Task: estimate the r2SCAN meta-GGA result for hexagonal CTi$_{2}$Zr in P6$_{3}$/mmc.
Answer: conventional cell volume 375.4 Å³ and number of atoms in the cell 24

Q: What does MACE-MPA-0 (machine-learned potential) give for orthorhombic CHf$_{3}$Pb in Cmcm?
A: The conventional cell volume (20 atoms) is 372.2 Å³.

Task: estimate the r2SCAN+rVV10 result for CuTa2Te4 in Pm.
Answer: conventional cell volume (7 atoms) 169.5 Å³

Q: What does rev-vdW-DF2 give for tetragonal Pt$_{2}$Ta in I4/mmm?
A: The conventional cell volume (6 atoms) is 97.33 Å³.